Calculated properties

1. LiPbCl3 (space group R3c): r²SCAN+rVV10 average volume per atom 23.7 Å³/atom
2. BaSnS$_2$ (space group No. 6): r²SCAN+rVV10 number of electrons in occupied 5p states per Ba atom 6.0, occupied Ba 5p band center relative to the valence band maximum -12.62 eV, number of electrons in occupied 5s states per Sn atom 1.7, occupied Sn 5s band center relative to the valence band maximum -5.89 eV, number of electrons in occupied 5p states per Sn atom 2.0, number of electrons in occupied 3p states per S atom 5.0
3. Rb$_2$NpS$_4$ (space group No. 139): r²SCAN+rVV10 occupied S 3p band center relative to the valence band maximum -1.84 eV
4. YV$_2$Ge$_2$ (space group No. 139): r²SCAN abs. cross section per particle volume (small sphere in water, 400–700 nm) 15 μm²/μm³, abs. cross section per particle volume (small sphere in water, 700–1350 nm) 4.2 μm²/μm³